First-principles data

orthorhombic Ta₂NiRhB₂ (#31) by r2SCAN meta-GGA → volume of the conventional unit cell 138.6 Å³, number of formula units Z 2, volume per atom 11.55 Å³
GaAl3O6 (R3) by PET-OMAD-S (machine-learned potential) → volume of the conventional unit cell (hexagonal axes, 30 atoms) 265.4 Å³
Ni4GeSi3 (R3) by PET-OMat-S (machine-learned potential) → volume of the conventional unit cell (hexagonal axes) 284.9 Å³, number of formula units Z 3
rutile titanium(IV) oxide (#136) by vdW-DF2 → volume of the conventional unit cell (6 atoms) 66.42 Å³
tetragonal YRuRhB₂ (#119) by r2SCAN meta-GGA → volume of the conventional unit cell 141.7 Å³, number of formula units Z 2
tetragonal PbTiO3 (P4mm) by vdW-DF2 (remark: it relaxed far from the starting structure) → volume of the conventional unit cell 74.40 Å³, number of formula units Z 1
orthorhombic ZnInGeN₃ (#20) by r2SCAN+rVV10 → volume of the conventional unit cell 301.4 Å³, number of atoms in the cell 24, volume per atom 12.56 Å³
tetragonal ZrCuGeP (#129) by r2SCAN meta-GGA → volume of the conventional unit cell 125.6 Å³, number of atoms in the cell 8
orthorhombic Sn₂Ge₅Si (#42) by DFT-LDA → volume of the conventional unit cell 796.1 Å³, number of formula units Z 4
tetragonal Au₂GaBS₄ (#82) by r2SCAN+rVV10 → volume of the conventional unit cell 292.2 Å³, number of atoms in the cell 16
rhombohedral InGa₂AlO₆ (#146) by DFT-LDA → volume of the conventional unit cell (hexagonal axes) 294.4 Å³, number of formula units Z 3
MgAu2SiS4 (I-42m) by r2SCAN+rVV10 → volume of the conventional unit cell (Z = 2) 336.0 Å³
tetragonal Sr₂ZrTiO₆ (#87) by r2SCAN+D3(BJ)-ATM → volume of the conventional unit cell 256.3 Å³, number of atoms in the cell 20
orthorhombic Mn₂CuAl₅ (#38) by SevenNet-l3i5 (machine-learned potential) → volume of the conventional unit cell 443.5 Å³, number of atoms in the cell 32
monoclinic ZrVMo₂ (#10) by SevenNet-l3i5 (machine-learned potential) → volume of the conventional unit cell (Z = 1) 66.64 Å³
CaSrTi2O6 (P4mm) by DFT (PBEsol) → volume of the conventional unit cell 116.6 Å³, number of formula units Z 1